According to r2SCAN+DMFT at 600 K with a fixed double counting, paramagnetic, with an assumed rate for phonons, ScMnCo4Al2 (P4/mmm) (double counting: fixed, bands: r2scan, kelvin: 600) has a ρ (paramagnetic, DMFT, T = 600 K) of 237 μΩ·cm.
According to r2SCAN+DMFT at 600 K with a fixed double counting, paramagnetic, with an assumed rate for phonons, Fe3Mo5N8 (C2/m) (double counting: fixed, bands: r2scan, kelvin: 600) has a ρ (paramagnetic, DMFT, T = 600 K) of 212 μΩ·cm and a DMFT thermopower in the paramagnetic state at 600 K of 8.3 uV/K.